Simulation summary

compound	space group	theory	result
CuAu-type NbIr	-	MACE-MPA-0 (machine-learned potential)	conventional cell volume 32.43 Å³; number of atoms in the cell 2; volume per atom 16.22 Å³
KLaFeO4	P4/nmm	r2SCAN+U	volume of the conventional unit cell 194.2 Å³; number of atoms in the cell 14
Li6AsP	Amm2	vdW-DF	cell volume 257.0 Å³; number of formula units Z 2
FeCo7	Fmmm	DFT-PBE	conventional cell volume 352.7 Å³; number of atoms in the cell 32; volume per atom 11.02 Å³
Pb3Si2	R-3m	r2SCAN+SOC	unit cell volume (hexagonal axes, Z = 6) 959.4 Å³
CsRbCa2P2	P4mm	PBE0	cell volume V (6 atoms) 203.8 Å³
MgHg2Pb2Se5	I-4m2	DFT-PBEsol	volume of the unit cell 636.1 Å³; number of formula units Z 2
Ag3Zn3Sn2S6	I-43m	r2SCAN+rVV10	volume of the conventional unit cell 1156 Å³; number of atoms in the cell 56; volume per atom 20.65 Å³
MnFeAl	P4/nmm	PET-OMat-S (machine-learned potential)	cell volume (6 atoms) 70.57 Å³
SnGe9	I-4	hybrid DFT (HSE06)	volume of the conventional unit cell (20 atoms) 480.4 Å³; volume per atom 24.02 Å³
Ca2ScIn3	Cmmm	DFT (r2SCAN)	cell volume V (24 atoms) 625.2 Å³; volume per atom 26.05 Å³
B2 NbRu	Pm-3m	DFT-PBE	unit cell volume 31.90 Å³; number of atoms in the cell 2; volume per atom 15.95 Å³